r²SCAN run on orthorhombic NaCaMgPt2 (Imm2) finished: volume per atom = 21 Å3/atom
PBEsol run on hexagonal Ho5Tl3 (P6_3/mcm) finished: volume per atom = 27 Å3/atom